DFT results

Q: What does r²SCAN give for Sc6Hf6Ti4C11 in R-3m, no. 166?
A: The magnetic moment per atom is 0.00 μB per atom.

Q: What does optB86b-vdW give for Na2MnI6 in Fm-3m, no. 225?
A: The magnetic moment per atom is 0.35 μB per atom.

Q: What does r²SCAN give for Ga5C4 in C2, no. 5?
A: The magnetic moment per atom is 0.00 μB per atom.

Task: estimate the r²SCAN result for VCr2 in I4/mmm, no. 139.
Answer: magnetic moment per atom 0.00 μB per atom

Task: estimate the r²SCAN result for Ag2MgSiTe4 in I-4.
Answer: magnetic moment per atom 0.00 μB per atom

Q: What does r²SCAN+U give for Ba2YCu2InO7 in P4/mmm?
A: The magnetic moment per atom is 0.00 μB per atom.

Q: What does r²SCAN give for Sr2Pb2GdCu3O8 in P4/mmm, no. 123?
A: The magnetic moment per atom is 0.00 μB per atom.

Q: What does r²SCAN+U give for Li4NiRuO6 in C2, no. 5?
A: The magnetic moment per atom is 0.00 μB per atom.

Task: estimate the PBEsol+SOC result for CeCo2P2 in I4/mmm, no. 139.
Answer: magnetic moment per atom 0.24 μB per atom

Q: What does HSEsol give for EuCo2Ge2 in I4/mmm, no. 139?
A: The magnetic moment per atom is 1.41 μB per atom.

Q: What does vdW-DF-cx+SOC give for V3Se2Te4 in P-6m2, no. 187?
A: The magnetic moment per atom is 0.29 μB per atom.

Task: estimate the r²SCAN result for zircon-type EuCrO4.
Answer: magnetic moment per atom 1.17 μB per atom

Task: estimate the r²SCAN result for MgB12 in Fm-3m, no. 225.
Answer: magnetic moment per atom 0.00 μB per atom

Task: estimate the r²SCAN+rVV10 result for RbLiNpSe3 in P21/m, no. 11.
Answer: magnetic moment per atom 0.00 μB per atom

Task: estimate the r²SCAN result for NiRh4Ir2Pt2 in C2/m, no. 12.
Answer: magnetic moment per atom 0.00 μB per atom

Task: estimate the r²SCAN result for Sc2GeS4 in Pnma, no. 62.
Answer: magnetic moment per atom 0.00 μB per atom

Task: estimate the r²SCAN result for SrCuO in P4/nmm, no. 129.
Answer: magnetic moment per atom 0.00 μB per atom

Task: estimate the r²SCAN result for Cu6VWSe8 in F-43m, no. 216.
Answer: magnetic moment per atom 0.06 μB per atom

Q: What does r²SCAN give for Ca3MgH2 in Cmcm, no. 63 (remark: the magnetic order is undecided)?
A: The magnetic moment per atom is 0.03 μB per atom.

Task: estimate the r²SCAN result for Y4Sb3O in P4/nmm, no. 129.
Answer: magnetic moment per atom 0.00 μB per atom

Task: estimate the r²SCAN+U result for BaUCl6 in R-3, no. 148.
Answer: magnetic moment per atom 0.25 μB per atom

Q: What does r²SCAN+rVV10 give for TlPb2BiTe4 in P4/mmm, no. 123?
A: The magnetic moment per atom is 0.00 μB per atom.

Q: What does r²SCAN+rVV10 give for ordered Ta2Se0.5S0.5 in P4mm, no. 99?
A: The magnetic moment per atom is 0.00 μB per atom.

Q: What does r²SCAN give for Mn5Al2Si3 in P21, no. 4?
A: The magnetic moment per atom is 1.23 μB per atom.